Calculated properties

PET-OMat-S (machine-learned potential) run on HfNi6Sb in P4/mmm finished: conventional cell volume (8 atoms) = 102.9 Å³